DFT results

- RbNF₆ [R3̄]: r2SCAN shifted to the HSE06 gap direct-transition absorption onset at α = 1 × 10⁴ cm⁻¹ 4.90 eV, calculated absorption onset relative to the band gap 0.28 eV, direct-transition absorption onset at α = 10 × 10⁴ cm⁻¹ 5.62 eV, α at 589 nm (direct transitions only) 0.00 per μm, η_max of an ideal 0.5 μm thick solar cell (direct transitions only) 0.0 %
- Tl₂UO₂F₄ [C2/m]: r2SCAN+rVV10 shifted to the HSE06 gap direct-transition absorption onset at α = 1 × 10⁴ cm⁻¹ 4.08 eV, calculated absorption onset relative to the band gap 0.12 eV, direct-transition absorption onset at α = 10 × 10⁴ cm⁻¹ 5.92 eV, α at 589 nm (direct transitions only) 0.00 per μm, η_max of an ideal 0.5 μm thick solar cell (direct transitions only) 0.0 %